DFT results

## Ba3CaFe2O9 in P-3m1
GGA-PBEsol results
highest spin magnetic moment among all atomic sites: 2.127 μ_B

## Mn2Ga2S5 in P-3m1
r2SCAN+rVV10 results
average Bader volume per Mn atom: 11.0 Å^3
average Bader volume per Ga atom: 12.7 Å^3
average Bader volume per S atom: 26.1 Å^3

## La2NiPd3Al2 in P3m1
r²SCAN results
intraband plasma frequency: 4.59 eV
RMS Fermi velocity: 5.48 ×10⁵ m/s
resistivity–mean free path product (ρλ): 13.5 ×10⁻¹⁶ Ω m²
lowest plasma frequency ωp: 3.49 eV
largest intraband plasma frequency: 5.05 eV
product of resistivity and electron mean free path along the most favourable axis: 11.7 ×10⁻¹⁶ Ω m²

## RbCmSe4 in P4/nbm
r2SCAN+rVV10 shifted to the HSE06 gap results
ordinary index no at 589 nm (E ⊥ c): 3.12
refractive index nc at 589 nm: 2.37

## 15R-zinc monosulfide in R3m, antisite Zn on the S sublattice (Zn_S), site 3a at 0 0 0.32, in the growth that favours it most
r2SCAN with HSE06 band edges results
remark: further charges may be stable
E_form at the VBM (q = +2): -0.46 eV
E_form at the VBM (q = +1): 1.22 eV
E_form at the VBM (q = 0): 3.14 eV
E_form at the VBM (q = -1): 5.90 eV
E_form at the VBM (q = -2): 9.12 eV
E_form at the VBM (q = -3): 13.00 eV

## BiRh2Te3 in P-3m1
r2SCAN+rVV10 results
closest Rh–Te contact distance: 2.63 Å
closest Bi–Rh contact distance: 2.74 Å

## Cs2ScBr5 in I4mm
HSE results
calculated band gap: 4.83 eV

## La6PdGa2 in P-62m
r²SCAN results
rigidity modulus: 16 GPa
Young's modulus: 44 GPa

## Li2SiSe3 in Cmc21
r2SCAN+D4 results
ε(0): 7.0

## K2MgGeS4 in C2, (100) slab, 3.5 Å film
HSE results
surface electron affinity (EA): 2.96 eV

## SrB4O7 (strontium tetraborate) in Pmn21, (100) slab, B termination above 2 O, from the bulk band edges
HSE results
surface electron affinity (EA): -0.11 eV

## V2C in P-3m1
r²SCAN results
αV/3 at 300 K: 5.4 10⁻⁶/K
mean αL (300–1000 K): 6.6 10⁻⁶/K
mean linear CTE at 300 K (full QHA): 5.5 10⁻⁶/K
electronic thermal expansion coefficient αel: 0.1 10⁻⁶/K
mode-averaged Grüneisen parameter ⟨γ⟩ at T = 300 K: 1.31
isochoric temperature derivative of pressure at 300 K: 3.7 MPa/K

## CuBOSe in Cc, at 1.5 GPa
HISS+SOC results
calculated band gap: 2.92 eV

## Lu5GaS9 in P-1, substitutional Zr on the Lu site (Zr_Lu), site 2i at 0.36 0.16 0.77, in the growth that favours it most
r2SCAN with HSE06 band edges results
remark: further charges may be stable
E_form at the VBM (q = +1): -1.50 eV
E_form at the VBM (q = 0): 0.60 eV
E_form at the VBM (q = -1): 3.46 eV
E_form at the VBM (q = -2): 6.60 eV

## amorphous Al-N (50 at.% N, balance Al), B in an interstitial position (B_i), mean over sites
HSE results
remark: this method failed its lab check in oxides; a learned potential made the glass
U_eff (q = +2): -0.53 eV

## MnNb3(PO4)6 in P1
HSE results
size of the largest magnetic moment inside any manganese atomic sphere: 3.33 μ_B

## Cs2CaSnCl6 in Fm-3m
r2SCAN+rVV10 results
E_hull: 30 meV per atom
cohesion energy: 3.69 eV/atom
calculated density: 3.25 g/cm3
formation energy with SOC: -2.174 eV/atom

## LaZnS3 in P21/c, no spin
r2SCAN+rVV10 results
calculated minimum direct band gap: 2.30 eV

## SnCdSSe in P2/m, -0.8% biaxial strain in the (001) plane
GGA-PBEsol results
remark: doubtful
k at 589 nm: 1.803

## HfMoSn in I4mm
r²SCAN results
volume-normalised absorption cross-section of a small spherical particle in water over 400–700 nm: 8.7 μm²/μm³
volume-normalised absorption cross-section of a small spherical particle in water over 700–1350 nm: 2.6 μm²/μm³

## Hg2PO3F (dimercury(I) monofluorophosphate) in Ibam
r²SCAN results
average Bader volume per Hg atom: 27.9 Å^3
average Bader volume per P atom: 2.9 Å^3
average Bader volume per O atom: 15.2 Å^3
average Bader volume per F atom: 17.2 Å^3

## Bi2MnF11 in C2/c
r2SCAN+U results
per-atom electron population of the occupied F(2p) states: 5.6
band center ε_2p − EF of occupied F states: -2.65 eV

## Ni4Cu7Zn in P-1
r²SCAN results
nickel 3d density of states at the Fermi energy per eV per nickel atom: 1.09
copper 3d density of states at the Fermi energy per eV per copper atom: 0.13
zinc 3d density of states at the Fermi energy per eV per zinc atom: 0.008

## In5RhTe3O18 in C2
an optimally tuned hybrid with spin-orbit coupling results
calculated band gap: 2.49 eV

## YIrSn in P-62m
r²SCAN results
ρλ along the worst axis: 25.2 ×10⁻¹⁶ Ω m²

## GaF3 (gallium(III) fluoride) in Cmcm
r²SCAN results
per-atom electron population of the occupied Ga(4s) states: 0.4
normalized first moment of the occupied Ga 4s projected density of states about the VBM: -5.24 eV
per-atom electron population of the occupied Ga(4p) states: 0.6
normalized first moment of the occupied Ga 4p projected density of states about the VBM: -2.96 eV
per-atom electron population of the occupied F(2p) states: 5.6
normalized first moment of the occupied F 2p projected density of states about the VBM: -1.42 eV

## Pd2PtTe6 in C2/m
r2SCAN+rVV10 results
average Bader volume per Pd atom: 17.8 Å^3
average Bader volume per Pt atom: 20.3 Å^3
average Bader volume per Te atom: 30.7 Å^3

## Cd5OS4 in I-4m2, substitutional In on the Cd site (In_Cd), site 4e at 0 0 0.22
r2SCAN with HSE06 band edges results
remark: further charges may be stable
charge-state transition level (+1/0) referenced to the VBM: 1.72 eV
charge-state transition level (+1/0) under the CBM: 0.02 eV

## CsGdS2 in R-3m
r2SCAN+rVV10 results
average second-order on-site IFC of Cs atoms: 36 N/m
average second-order on-site IFC of Gd atoms: 130 N/m
average second-order on-site IFC of S atoms: 88 N/m

## AgAuCl4 (silver tetrachloroaurate) in C2/c, H in an interstitial position (H_i)
r2SCAN+rVV10 with HSE06 band edges results
number of unpaired spins in charge state +1: 0.00
number of unpaired spins in charge state 0: 1
number of unpaired spins in charge state -1: 0.00

## La2AgAu in Pm
r²SCAN results
reflectivity for light of wavelength 450 nm: 40 %
reflectivity for light of wavelength 550 nm: 56 %
reflectivity for light of wavelength 633 nm: 65 %
reflectivity for light of wavelength 650 nm: 66 %

## junction between LaGa0.75Sc0.25O3 and K0.5Ag0.5Nb0.75Sb0.25O3, pseudomorphic on K0.5Ag0.5TaO3(001)
a dielectric-dependent hybrid + SOC results
VBO (LaGa0.75Sc0.25O3 − K0.5Ag0.5Nb0.75Sb0.25O3): -0.151 eV
calculated energy gap of LaGa0.75Sc0.25O3: 6.40 eV
calculated energy gap of K0.5Ag0.5Nb0.75Sb0.25O3: 2.97 eV